Computed values

Zr₃GeO₈ in I4̄2m by DFT (r2SCAN) -> band gap's slope at 300 K (by thermal expansion) -0.02 meV/K, band gap's zero point shift (by thermal expansion) -13 meV, band gap's shift at 300 K (by thermal expansion) -16 meV